Computed values

Formula  Symmetry  Case  measured  Functional  Remark  Result
alpha-GaLiO₂  R3̄m, rhombohedral  -  -  DFT-HSE06  -  net moment 0.00 μB per atom
BaSO3  P21/m  -  -  r2SCAN+rVV10  -  shear modulus 31 GPa; Young's modulus 78 GPa
Li₃H₂  R3̄m, rhombohedral  -  -  vdW-DF3-opt2  -  volume 10.0 Å³ per atom
rhombohedral Sn₂K₂O₃  -  -  -  DFT-PBE  -  energy of formation -1.45 eV per atom
Pd6HgAl  P4/mmm  -  -  DFT-r2SCAN  -  density 11.70 g/cm³; energy above competing phases 14 meV/atom; cohesive energy 3.98 eV/atom; states at Fermi level 0.54 per eV per atom
Mo₂Ti₄CN  P3̄m1, trigonal  -  -  DFT-PBEsol  -  density of states within about 0.2 eV of the Fermi level 0.861 states/eV per atom
NbTiN₂  P3̄m1, trigonal  -  -  DFT-PBE  doubtful: it includes the strain energy of another functional's geometry  energy of formation -1.42 eV per atom
ReTa₂Te₂  I4/mmm, tetragonal  -  -  r2SCAN+rVV10  -  net moment 0.00 μB per atom
MnN  P6₃mc, hexagonal  -  -  DFT-r2SCAN  -  density 5.20 g/cm³; energy above competing phases 183 meV/atom; cohesive energy 4.41 eV/atom; states at Fermi level 0.42 per eV per atom
Tl₃PS₄  I4̄3m, cubic  -  Tl3PS4 (K3PS4 type, Pnma): density 6.04 g/cm³ (X-ray density, X-ray diffraction)  DFT-r2SCAN  -  density 5.76 g/cm³; energy above competing phases 53 meV/atom; cohesive energy 3.15 eV/atom
NiCo2TeO6  R-3  -  -  PET-OMat, quasi-harmonic to first order, on a structure that the potential relaxed and DFT didn't  -  mean linear thermal expansion at 300 K by a learned potential 7.8 10⁻⁶/K; mean linear thermal expansion from 300 to 1000 K by a learned potential 9.4 10⁻⁶/K; mean Grüneisen parameter at 300 K by a learned potential 0.87; thermal pressure coefficient at 300 K by a learned potential 2.48 MPa/K; thermal expansion along a at 300 K by a learned potential 8.2 10⁻⁶/K; thermal expansion along b at 300 K by a learned potential 8.2 10⁻⁶/K
HfWC₂  P6̄m2, hexagonal  -  -  DFT-r2SCAN  -  volume 11.5 Å³ per atom
LiCs₃F₄  Pm3̄m, cubic  -  -  DFT-PBE  -  bulk modulus 23 GPa
K₃SBr  Pm3̄m, cubic  -  -  DFT-HSE06  -  calculated least direct gap 2.67 eV
SnNa₂TeO₆  R3̄, rhombohedral  -  -  a calculation of effective masses (r2SCAN on HSE06's structure, without spin-orbit coupling)  -  hole mass in the lightest direction 1.88 mₑ; hole mass in the heaviest direction 4.41 mₑ; holes' distance to the next band at their edge 0.00 eV; least vertical distance from the electrons' band to the next, near its edge, in r2SCAN 5.00 eV; holes' least distance to the next band, among the states near their edge 0.00 eV
MgCd₂S₃  I4̄m2, tetragonal  -  -  DFT-PBEsol  without LO-TO splitting  top optical phonon 347 cm⁻¹
Pb₄LiCs₃  Pmn2₁, orthorhombic  -  -  DFT-r2SCAN  -  energy of formation -0.31 eV per atom
GeO2 with 45% SnO2, doped with 10^18.3 cm⁻³ Ga, grown at 1000 °C with anion share 0.9  -  -  -  VASP (PBEsol with hybrid band edges)  -  Fermi level at 300 K 0.853 eV; log10 of the compensating charge per cm³ 18.02; log10 of the solubility per cm³ 17.80; supersaturation 0.0972 eV
fluorite-type Al₂Pt  -  at 4.5 GPa  -  PBEsol+SOC  -  density of states within about 0.2 eV of the Fermi level 0.382 states/eV per atom; mean Fermi velocity 9.619 10⁵ m/s
BeSO₄  Pc, monoclinic  -  -  DFT-HSE06  -  net moment 0.00 μB per atom
TaHf₂C₂N  P3̄m1, trigonal  -  -  DFT-PBEsol  -  density of states within about 0.2 eV of the Fermi level 0.245 states/eV per atom; shear modulus (Hill average) 204.0 GPa; Young's modulus (Hill average) 496.9 GPa; elastic constant C11 550.4 GPa; elastic constant C12 143.4 GPa; elastic constant C13 182.8 GPa
SrCaCuO3  Imm2  -  -  DFT-r2SCAN  -  density 4.92 g/cm³; energy above competing phases 20 meV/atom; cohesive energy 5.06 eV/atom
Sn₂KSe₄  Cm, monoclinic  -  -  DD-RSH-CAM with spin-orbit coupling  -  calculated band gap 2.53 eV
CuLa₂KTeS₃  Cmcm, orthorhombic  -  -  DFT-r2SCAN  -  calculated band gap 1.65 eV
Be₁₄Ni₃Sc₂  R3̄m, rhombohedral  -  -  DFT-PBE  -  volume 10.0 Å³ per atom
PbLa₃O  Pm3̄m, cubic  -  -  DFT-r2SCAN  -  energy of formation -1.62 eV per atom
Mg₄CuAsS₃  P3m1, trigonal  -  -  DFT-HSE06  -  energy of formation -1.18 eV per atom
RuPS  P2₁/c, monoclinic  -  density 6.04 g/cm³ (arsenopyrite type, 298 K, X-ray density)  DFT-r2SCAN  -  density 5.97 g/cm³; energy above competing phases -80 meV/atom; cohesive energy 4.99 eV/atom
NiRuAs  P4/nmm  -  -  DFT-PBE  -  volume 13.4 Å³ per atom
CdSe  P6₃/mmc, hexagonal  -  -  DFT-r2SCAN  -  energy relative to the wurtzite structure 139.0 meV/atom
NaPt3  Pm-3m  (111) surface  -  DFT-PBE  -  work function 3.81 eV
NaH6TeO6F  R3  -  -  r2SCAN+rVV10  -  energy of formation -1.33 eV per atom